{"compound": "Ag1 In1 Zr1", "space_group": "Cmcm, No. 63", "method": "HISS", "theoretical E_gap [eV]": 0.00}
{"compound": "ordered Sr0.5Ca0.5SO4", "space_group": "Amm2, No. 38", "method": "r2SCAN+rVV10", "calculated density [g cm⁻³]": 3.30, "E_hull (compound itself excluded from the hull) [meV/atom]": 23, "energy of cohesion [eV per atom]": 5.20}
{"compound": "Mn2VS4", "space_group": "C2/m", "system": "(001) surface, 10.4 Å film", "method": "HSE", "work function [eV]": 5.47}
{"compound": "B2 Mg5 O10 Sn1", "space_group": "C2/m, No. 12", "method": "r²SCAN", "average partial charge on magnesium by Bader partitioning [e]": 1.76, "average partial charge on tin by Bader partitioning [e]": 2.54, "average partial charge on boron by Bader partitioning [e]": 2.41, "average partial charge on oxygen by Bader partitioning [e]": -1.62}
{"compound": "C8H10Br3Cu2NO2", "space_group": "P-1, No. 2", "method": "r2SCAN+rVV10", "EFG tensor eigenvalue V_zz for N [×10²¹ V/m²]": -1.56, "asymmetry parameter of the electric field gradient at N": 0.03, "N NQCC (absolute value) [MHz]": 0.772, "highest zero-field quadrupole resonance frequency of the N nuclei [MHz]": 0.585}
{"compound": "palmierite-type Ba3Nb2O8", "space_group": "R-3m", "method": "r²SCAN", "modulus of rigidity [GPa]": 28, "Young's modulus E [GPa]": 73}
{"compound": "Nb1 S6 Se2 W3", "space_group": "Imm2, No. 44", "system": "neutral vacancy on the S sublattice (next to 1 Nb and 2 W), 24 atoms per supercell", "method": "rVV10", "N(E) within ~0.4 eV of E_F [states/eV per atom]": 0.348}
{"compound": "V8Mo3", "space_group": "C2/m", "method": "r²SCAN", "single-crystal elastic constant C46 [GPa]": -37.5}